{"compound": "η-AuSn4", "space_group": "Ccce, orthorhombic", "method": "PBE", "cell volume [Å³]": 524.7, "number of atoms in the cell": 20}
{"compound": "Cd5STe4", "space_group": "C2/m", "method": "PET-MAD-S 1.6 (machine-learned potential)", "cell volume (20 atoms) [Å³]": 535.5, "volume per atom [Å³]": 26.77}
{"compound": "Cu3In2O6Rh", "space_group": "C2/m, monoclinic", "method": "PET-OMAD-S (machine-learned potential)", "cell volume [Å³]": 310.4, "number of atoms in the cell": 24}
{"compound": "Ca2NdNi4", "space_group": "R-3m, rhombohedral", "method": "r2SCAN", "cell volume (hexagonal axes, 21 atoms) [Å³]": 463.1}
{"compound": "PtAu", "space_group": "R-3m", "method": "PBE", "cell volume (hexagonal axes) [Å³]": 100.0, "number of atoms in the cell": 6}
{"compound": "Al5As3Sb2", "space_group": "Imm2, orthorhombic", "method": "HSE06", "cell volume [Å³]": 506.6, "number of formula units Z": 2}
{"compound": "Bi3SbTe6", "space_group": "R3m, rhombohedral", "method": "GFN1-xTB (tight binding)", "cell volume (hexagonal axes) [Å³]": 905.5, "number of formula units Z": 3, "volume per atom [Å³]": 30.18}
{"compound": "Ca4Ge4MgPb3", "space_group": "P-43m, cubic", "method": "PBE", "cell volume (Z = 1) [Å³]": 356.3}
{"compound": "HfZrO4", "space_group": "Pc", "method": "MACE-MPA-0 (machine-learned potential)", "cell volume (12 atoms) [Å³]": 144.4}
{"compound": "Co2NiRu2", "space_group": "P2/m, monoclinic", "method": "r2SCAN", "remark": "doubtful", "cell volume (Z = 2) [Å³]": 121.3, "volume per atom [Å³]": 12.13}
{"compound": "molybdenum hemicarbide (Mo2C)", "space_group": "Pnma, orthorhombic", "method": "PET-OMat-S (machine-learned potential)", "cell volume (12 atoms) [Å³]": 150.3}
{"compound": "AlBa7Bi2O2", "space_group": "I4/mmm, tetragonal", "method": "PBEsol", "cell volume (Z = 2) [Å³]": 813.9}
{"compound": "ClCuSe2", "space_group": "P21, monoclinic", "method": "r2SCAN+rVV10", "cell volume (8 atoms) [Å³]": 195.4, "volume per atom [Å³]": 24.42}
{"compound": "N2SiTi4", "space_group": "Cmcm, orthorhombic", "method": "HSE06", "cell volume [Å³]": 333.1, "number of atoms in the cell": 28}
{"compound": "Ag3Cu3Sn2", "space_group": "R3m, rhombohedral", "method": "PET-MAD-S 1.6 (machine-learned potential)", "cell volume (hexagonal axes, 24 atoms) [Å³]": 396.0}
{"compound": "germanium oxide (GeO2)", "space_group": "P213, cubic", "method": "CHGNet 0.3.0 (machine-learned potential)", "cell volume (24 atoms) [Å³]": 395.0}
{"compound": "Al4Bi2PSb", "space_group": "Pmm2, orthorhombic", "method": "rev-vdW-DF2", "cell volume (8 atoms) [Å³]": 232.8}
{"compound": "BiCuSSi", "space_group": "R3m, rhombohedral", "method": "PBEsol", "cell volume (hexagonal axes, Z = 3) [Å³]": 270.2}
{"compound": "Cd3PbS4", "space_group": "Cm, monoclinic", "method": "HSE06", "cell volume (Z = 2) [Å³]": 424.0, "volume per atom [Å³]": 26.50}
{"compound": "Br5CsSr2", "space_group": "I4/mcm, tetragonal", "method": "r2SCAN+rVV10", "cell volume [Å³]": 1081, "number of formula units Z": 4}
{"compound": "Al2As3Ga", "space_group": "P3m1, trigonal", "method": "GFN1-xTB (tight binding)", "cell volume (6 atoms) [Å³]": 134.6, "volume per atom [Å³]": 22.43}
{"compound": "Cd2MgO5Zn2", "space_group": "Cm, monoclinic", "method": "LDA", "cell volume [Å³]": 262.1, "number of formula units Z": 2, "volume per atom [Å³]": 13.10}
{"compound": "L12 Pt3Sn", "space_group": "Pm-3m", "method": "PBEsol", "cell volume [Å³]": 64.31, "number of atoms in the cell": 4}
{"compound": "CuILi2S3Te", "space_group": "Cm, monoclinic", "method": "SevenNet-0 (machine-learned potential)", "cell volume [Å³]": 388.7, "number of formula units Z": 2}